trigonal TiMnSb2 [P-3m1, #164]
functional: r²SCAN+rVV10
cell volume V (4 atoms): 86.00 Å³

triclinic In2Br5Cl [P1, #1]
functional: rVV10
cell volume V: 247.2 Å³
number of formula units Z: 1

orthorhombic Nb2Mo2CN2 [Imm2, #44]
functional: LDA
cell volume V (Z = 2): 157.8 Å³
volume per atom: 11.27 Å³

orthorhombic B4NAs3 [Pmm2, #25]
functional: LDA
cell volume V (Z = 1): 89.34 Å³